Computed values

When RbMg4PAs2 in P4/mmm is calculated with LDA, the cell volume is 190.5 Å³ and the number of atoms in the cell is 8.
When monoclinic Ge$_{4}$InNi$_{2}$Tm$_{4}$ in C2/m, no. 12 is calculated with r2SCAN, the conventional cell volume is 416.9 Å³ and the number of atoms in the cell is 22.
We ran PET-MAD-S 1.6 (machine-learned potential) on monoclinic Si$_{6}$TaWZr in P2, no. 3 and found that its volume of the unit cell is 131.1 Å³ and its number of formula units Z is 1.
When trigonal CdHg$_{2}$S$_{3}$ in P3m1, no. 156 is calculated with PET-OMAD-S (machine-learned potential), the unit cell volume is 150.7 Å³ and the number of atoms in the cell is 6.
We ran r2SCAN+rVV10 on rhombohedral HgO$_{2}$Sr in R$\bar{3}$m, no. 166 and found that its unit cell volume (hexagonal axes, 12 atoms) is 238.3 Å³.
We ran MACE-MPA-0 (machine-learned potential) on tetragonal As$_{2}$Ga$_{3}$Sb in I$\bar{4}$m2, no. 119 and found that its cell volume V is 308.2 Å³ and its number of formula units Z is 2.
When rhombohedral Ge$_{2}$PbSi$_{5}$ in R3m, no. 160 is calculated with PBEsol, the cell volume (hexagonal axes, 24 atoms) is 544.8 Å³ and the volume per atom is 22.70 Å³.
We ran PET-OMAD-S (machine-learned potential) on tetragonal InSn$_{3}$ in I4/mmm, no. 139 and found that its volume of the conventional unit cell is 208.6 Å³ and its number of atoms in the cell is 8.
We ran PBE on monoclinic Bi$_{4}$BrO$_{4}$Sb in C2/m, no. 12 and found that its volume of the unit cell is 417.4 Å³, its number of formula units Z is 2 and its volume per atom is 20.87 Å³.
We ran r2SCAN on monoclinic Cd$_{2}$Cs$_{2}$SSe$_{2}$ in C2/m, no. 12 and found that its volume of the unit cell (14 atoms) is 475.3 Å³.
When orthorhombic NbO$_{4}$Sb in Cmmm, no. 65 is calculated with SevenNet-0 (machine-learned potential), the unit cell volume is 166.7 Å³ and the number of formula units Z is 2.
When CaCoF5 in Immm is calculated with PBEsol (remark: doubtful: it relaxed to a cell whose proportions differ from the given one's by over 8%), the cell volume is 202.6 Å³ and the number of formula units Z is 2.